Simulation summary

When NiCa₃P₄ [Immm, no. 71] is calculated with DFT (r2SCAN), the wavelength (dip in reflectance) is 460 nm and the reflectance (dip in reflectance) is 30 %. We ran DFT (r2SCAN) on ZrEuAs₂ [R3̄m, no. 166] and found that its wavelength (dip in reflectance) is 410 nm and its reflectance (dip in reflectance) is 32 %. We ran DFT (r2SCAN) on Co₄TaMg [F4̄3m, no. 216] and found that its wavelength (dip in reflectance) is 490 nm and its reflectance (dip in reflectance) is 52 %. When Ba2Pd2Al [R-3m] is calculated with r²SCAN+rVV10, the wavelength (dip in reflectance) is 520 nm and the reflectance (dip in reflectance) is 39 %. When Sc₂GeSi [P2₁/m, no. 11] is calculated with DFT (r2SCAN), the wavelength (dip in reflectance) is 570 nm and the reflectance (dip in reflectance) is 41 %. When Ni₃Hf₂Sc [P4/mmm, no. 123] is calculated with DFT (r2SCAN), the wavelength (dip in reflectance) is 620 nm and the reflectance (dip in reflectance) is 37 %. We ran DFT (r2SCAN) on Ru₂GeP [P2₁/c, no. 14] and found that its wavelength (dip in reflectance) is 740 nm and its reflectance (dip in reflectance) is 44 %. We ran DFT (r2SCAN) on WV₃ [Immm, no. 71] and found that its wavelength (dip in reflectance) is 420 nm and its reflectance (dip in reflectance) is 52 %.